Computed values

Task: estimate the Meep, on r2SCAN with the gap of HSE06 result for orthorhombic LaInO3 (space group Pnma).
Answer: metalens zone efficiency at 633 nm 30 %